Crystal & Symmetry & Theory & Remark & Result \\
\hline
As3 Ir4 Mn1 Nd2 & No. 115 & HSE06 hybrid DFT & another spin order may be lower & magnetic moment per formula unit 10.54 μB \\
Ag2 Cd1 Te4 V1 & No. 121 & r2SCAN meta-GGA & another spin order may be lower & total magnetic moment 1.02 μB/formula unit \\
Cr1 Mn1 O6 W1 & No. 7 & r2SCAN+U & - & net moment 0.00 μB/formula unit \\
Cr1 Fe1 Hf2 Mn2 & No. 12 & vdW-DF-cx & doubtful; another spin order may be lower & total spin moment 3.01 μB/formula unit \\
Co2 Mn4 Pb1 Si1 & No. 115 & DFT-LDA & doubtful; another spin order may be lower & magnetic moment 3.11 μB/formula unit \\
Co1 Cu1 Y2 & No. 123 & v2-sregTM & not the ground state & total spin moment 0.72 μB/formula unit \\
Pb3SnGe4Te8 & R3m & r2SCAN+rVV10 & - & total magnetic moment 0.00 μB per formula unit \\
Co1 Ga1 Ru1 Ta1 & No. 216 & HISS & other calculations of this phase find no net moment & net magnetic moment 1.0 μB per formula unit \\
CrSiTe3 & R-3 & HISS & - & M_tot 3.0 μB per formula unit \\
Be1 Li1 P1 & No. 129 & r2SCAN meta-GGA & - & total spin moment 0.00 μB per formula unit \\
Mn2ZnGa & P4/mmm & WC & other calculations of this phase find no net moment & total magnetic moment 5.15 μB/formula unit \\
Fe4 Ni1 O8 Zn1 & No. 216 & r2SCAN+U & - & magnetic moment 18.00 μB per formula unit \\
La1 Ni1 O4 & No. 2 & optB88-vdW & other calculations of this phase find no net moment & M_tot 0.87 μB per formula unit \\
EuCu2Si2 & I4/mmm & PBEsol+SOC & other calculations of this phase find no net moment & total magnetic moment 6.61 μB/formula unit \\
Al1 La1 O6 Si1 Sr1 & No. 216 & r2SCAN meta-GGA & - & total magnetic moment per formula unit 0.00 μB \\
Al2 Mg1 Te4 & No. 82 & r2SCAN meta-GGA & - & net moment m per formula unit 0.00 μ_B \\
Ir1 O5 Y2 & No. 15 & r2SCAN meta-GGA & - & total spin moment 0.00 μB/formula unit \\
Ca1 N2 Ta2 & No. 166 & r2SCAN meta-GGA & - & net moment 0.00 μB/formula unit \\
Bi1 O6 Pb2 V1 & No. 123 & GGA-PBE & not the ground state & net magnetic moment 1.02 μB per formula unit \\
Ca1 Pb2 Sn1 Te4 & No. 166 & HSE06 hybrid DFT & - & net moment 0.00 μB/formula unit \\
Fe6 Sc1 Si6 & No. 191 & GGA-PBEsol & - & net moment per formula unit 0.00 μB \\
ScMgRuH6 & F-43m & r2SCAN meta-GGA & - & net moment m per formula unit 0.00 μ_B \\
In2 S3 & No. 70 & r2SCAN meta-GGA & - & magnetic moment per formula unit 0.00 μB \\
Co1 Cu1 Ti2 & No. 139 & DFT-LDA & - & magnetic moment 0.00 μB per formula unit \\